| Crystal | Space group | Theory | Result |
|---|---|---|---|
| V2CuF12 | P-1 | r2SCAN+rVV10 | maximum phonon frequency 820 1/cm; ωLO,max at Γ 820 1/cm; phonon band center 326 1/cm; Debye temperature θD from the average phonon frequency 626 K; max. phononic bandgap width 51 1/cm; zero-point vibrational energy 60.7 meV atom⁻¹ |
| TiScN2 | R-3m | r²SCAN | maximum phonon frequency 638 1/cm; phonon band center 395 1/cm; Debye temperature θD from the average phonon frequency 758 K; max. phononic bandgap width 40 1/cm; zero-point vibrational energy 73.5 meV atom⁻¹; constant-volume specific heat (Cv, 298 K) 0.607 J g⁻¹ K⁻¹ |
| AcNaS2 | I4_1/amd | r2SCAN+rVV10 | maximum phonon frequency 321 1/cm; ωLO,max at Γ 321 1/cm; phonon band center 150 1/cm; Debye temperature θD from the average phonon frequency 289 K; max. phononic bandgap width 0 1/cm; zero-point vibrational energy 28.0 meV atom⁻¹ |
| V3InO9 | C2/c | r²SCAN | maximum phonon frequency 1044 1/cm; ωLO,max at Γ 1044 1/cm |
| AuYSe2 | Pmn2_1 | r2SCAN+rVV10 | maximum phonon frequency 239 1/cm; ωLO,max at Γ 239 1/cm; phonon band center 120 1/cm; Debye temperature θD from the average phonon frequency 229 K; max. phononic bandgap width 8 1/cm; zero-point vibrational energy 22.2 meV atom⁻¹ |
| AlGaInSb3 | Imm2 | r2SCAN+rVV10 | maximum phonon frequency 329 1/cm; ωLO,max at Γ 329 1/cm; phonon band center 154 1/cm; Debye temperature θD from the average phonon frequency 295 K; max. phononic bandgap width 61 1/cm; zero-point vibrational energy 28.6 meV atom⁻¹ |
| scandium oxyiodide | C2/m | r2SCAN+rVV10 | maximum phonon frequency 639 1/cm; ωLO,max at Γ 616 1/cm; phonon band center 263 1/cm; Debye temperature θD from the average phonon frequency 505 K; max. phononic bandgap width 0 1/cm; zero-point vibrational energy 49.0 meV atom⁻¹ |
| WZn2O4 | C2/c | r2SCAN+U | maximum phonon frequency 885 1/cm; ωLO,max at Γ 878 1/cm; phonon band center 329 1/cm; Debye temperature θD from the average phonon frequency 631 K; max. phononic bandgap width 97 1/cm; zero-point vibrational energy 61.2 meV atom⁻¹ |
| VCr2InO6 | R3 | r2SCAN+U | maximum phonon frequency 677 1/cm; ωLO,max at Γ 664 1/cm; phonon band center 385 1/cm; Debye temperature θD from the average phonon frequency 738 K; max. phononic bandgap width 11 1/cm; zero-point vibrational energy 71.6 meV atom⁻¹ |
| ordered Mg0.5Zn0.5Te | P3m1 | r2SCAN+rVV10 | maximum phonon frequency 295 1/cm; ωLO,max at Γ 295 1/cm; phonon band center 144 1/cm; Debye temperature θD from the average phonon frequency 276 K; max. phononic bandgap width 61 1/cm; zero-point vibrational energy 26.7 meV atom⁻¹ |
| VTi2C2 | C2/m | r²SCAN | maximum phonon frequency 711 1/cm; phonon band center 409 1/cm; Debye temperature θD from the average phonon frequency 785 K; max. phononic bandgap width 173 1/cm; zero-point vibrational energy 76.1 meV atom⁻¹; constant-volume specific heat (Cv, 298 K) 0.525 J g⁻¹ K⁻¹ |
| SrAuO2 | C2/m | r²SCAN | maximum phonon frequency 642 1/cm; ωLO,max at Γ 642 1/cm; phonon band center 262 1/cm; Debye temperature θD from the average phonon frequency 502 K; max. phononic bandgap width 22 1/cm; zero-point vibrational energy 48.7 meV atom⁻¹ |